Simulation summary

crystal, symmetry, method, density [g/cm³], energy above competing phases [meV/atom]
H4POCl, Cm, r2SCAN+D4, 1.55, 130